First-principles data

tetragonal Ag2AuSb [I4/mmm] by r2SCAN -> mean net atomic charge of Ag from Bader analysis 0.11 e, mean net atomic charge of Au from Bader analysis -0.46 e, mean net atomic charge of Sb from Bader analysis 0.24 e
triclinic C17H13NO3 [P-1] by r²SCAN+rVV10 -> mean net atomic charge of C from Bader analysis 0.24 e, mean net atomic charge of H from Bader analysis 0.07 e, mean net atomic charge of O from Bader analysis -1.19 e, mean net atomic charge of N from Bader analysis -1.33 e
cubic Fe3Pt [Fm-3m] by r2SCAN -> mean net atomic charge of Fe from Bader analysis 0.43 e, mean net atomic charge of Pt from Bader analysis -1.30 e
monoclinic Ta4Cr2Al3C3 [C2/c] by r2SCAN -> mean net atomic charge of Ta from Bader analysis 1.12 e, mean net atomic charge of Cr from Bader analysis 0.67 e, mean net atomic charge of Al from Bader analysis -0.08 e, mean net atomic charge of C from Bader analysis -1.85 e
cubic BaCaAuBi [F-43m] by r²SCAN+rVV10 -> mean net atomic charge of Ba from Bader analysis 1.23 e, mean net atomic charge of Ca from Bader analysis 1.42 e, mean net atomic charge of Au from Bader analysis -1.12 e, mean net atomic charge of Bi from Bader analysis -1.52 e
cubic NiPdZnIn [F-43m] by r2SCAN -> mean net atomic charge of Ni from Bader analysis -0.23 e, mean net atomic charge of Pd from Bader analysis -0.66 e, mean net atomic charge of Zn from Bader analysis 0.34 e, mean net atomic charge of In from Bader analysis 0.55 e
tetragonal SrScPt2Cu [I-4m2] by r2SCAN -> mean net atomic charge of Sr from Bader analysis 1.39 e, mean net atomic charge of Sc from Bader analysis 1.61 e, mean net atomic charge of Pt from Bader analysis -1.42 e, mean net atomic charge of Cu from Bader analysis -0.16 e
MnCoAlSi [Pmmm] by r2SCAN -> mean net atomic charge of Mn from Bader analysis -0.81 e, mean net atomic charge of Co from Bader analysis -1.20 e, mean net atomic charge of Al from Bader analysis 2.12 e, mean net atomic charge of Si from Bader analysis -0.11 e
tetragonal VFe6Al [P4/mmm] by r2SCAN -> mean net atomic charge of V from Bader analysis 0.89 e, mean net atomic charge of Fe from Bader analysis -0.37 e, mean net atomic charge of Al from Bader analysis 1.36 e
EuCu3Mn4O12 [Im-3] by r²SCAN+U -> mean net atomic charge of Eu from Bader analysis 2.03 e, mean net atomic charge of Cu from Bader analysis 1.23 e, mean net atomic charge of Mn from Bader analysis 1.98 e, mean net atomic charge of O from Bader analysis -1.14 e
tetragonal YFeRuP2 [I-4m2] by r2SCAN -> mean net atomic charge of Y from Bader analysis 1.74 e, mean net atomic charge of Fe from Bader analysis 0.12 e, mean net atomic charge of Ru from Bader analysis -0.42 e, mean net atomic charge of P from Bader analysis -0.72 e
monoclinic Sc3RhSi3 [C2/m] by r2SCAN -> mean net atomic charge of Sc from Bader analysis 1.52 e, mean net atomic charge of Rh from Bader analysis -1.45 e, mean net atomic charge of Si from Bader analysis -1.04 e
tetragonal Zr2Ni2Pd [P4/mbm] by r2SCAN -> mean net atomic charge of Zr from Bader analysis 1.59 e, mean net atomic charge of Ni from Bader analysis -1.10 e, mean net atomic charge of Pd from Bader analysis -0.98 e
monoclinic Cs2Rb3NpS6 [C2/m] by r²SCAN+rVV10 -> mean net atomic charge of Cs from Bader analysis 0.78 e, mean net atomic charge of Rb from Bader analysis 0.81 e, mean net atomic charge of Np from Bader analysis 2.02 e, mean net atomic charge of S from Bader analysis -1.01 e
tetragonal CuMnFeTe4 [P4122] by r2SCAN -> mean net atomic charge of Cu from Bader analysis 0.21 e, mean net atomic charge of Mn from Bader analysis 0.91 e, mean net atomic charge of Fe from Bader analysis 0.64 e, mean net atomic charge of Te from Bader analysis -0.44 e
orthorhombic Cr5B6 [Cmmm] by r2SCAN -> mean net atomic charge of Cr from Bader analysis 0.90 e, mean net atomic charge of B from Bader analysis -0.75 e